First-principles data

monoclinic As5Mn3O19Rb in Cm | DFT-r2SCAN (remark: another spin order may be lower) | net magnetic moment: 8.99 μB/formula unit
cubic Au2GdMg in Fm-3m | DFT-r2SCAN (remark: other calculations of this phase find no net moment) | magnetic moment: 7.36 μB per formula unit
tetragonal magnesium metaniobate in P42/mnm | DFT-r2SCAN | net magnetic moment: 0.00 μB per formula unit
tetragonal Mn5S8Sc2 in I4/mmm | DFT-r2SCAN (remark: the magnetic order is undecided) | total spin moment per formula unit: 4.97 μB
Hf2V3Re in P63/mmc | DFT-r2SCAN | magnetic moment per formula unit: 0.00 μB
hexagonal Al3Ge2PtSc3 in P-62m | DFT-r2SCAN | total spin moment: 0.00 μB/formula unit
tetragonal Co5Fe7NiPt in P4mm | revTPSS (remark: another spin order may be lower) | total spin moment: 30.10 μB per formula unit
β′-diarsenic tritelluride | r2SCAN+D4 | magnetic moment: 0.00 μB per formula unit
rhombohedral BNi21Pd7 in R-3 | DFT-r2SCAN | total magnetic moment: 17.01 μB/formula unit
VAs in F-43m | r2SCAN+rVV10 | total spin moment per formula unit: 2.0 μB
triclinic CrH16C8O2Br2 in P-1 | r2SCAN+rVV10 | magnetic moment: 0.00 μB per formula unit
Sr2CuFeO3S in P4/nmm | DFT-r2SCAN | magnetic moment: 0.00 μB/formula unit
HfRh3 in Pm-3m | DFT-r2SCAN | magnetic moment per formula unit: 0.00 μB
hexagonal As7Co12Zr2 in P-6 | DFT-PBE | total magnetic moment: 6.66 μB/formula unit
CdTaS2 in P-6m2 | rev-vdW-DF2 | total spin moment per formula unit: 0.00 μB
tetragonal HfN19Y16 in P4mm | DFT-r2SCAN | magnetic moment: 0.00 μB/formula unit